Computed values

Within TM, Y4IrO3 (Cmmm, no. 65) is found to have a DOS within ~0.2 eV of E_F of 0.591 states/eV per atom.